- HfIrK2O6 in Fm-3m: r2SCAN meta-GGA nearest neighbours (Ir–O) 1.92 Å, nearest neighbours (Hf–O) 2.07 Å, nearest neighbours (K–O) 2.82 Å